Computed values

* SrBiAsS6 (P312): DFT (r2SCAN) volume of the unit cell 233.1 Å³, number of formula units Z 1, volume per atom 25.90 Å³
* Fe$_{2}$Pd$_{3}$CuAl$_{6}$ (#164): DFT (PBEsol) volume of the unit cell 156.0 Å³, number of atoms in the cell 12, volume per atom 13.00 Å³
* strontium hexaboride (SrB$_{6}$) (#221): DFT-LDA volume of the unit cell (7 atoms) 70.91 Å³
* La$_{2}$Cu$_{4}$GeSbP$_{2}$ (#24): DFT (r2SCAN) volume of the unit cell (40 atoms) 733.6 Å³, volume per atom 18.34 Å³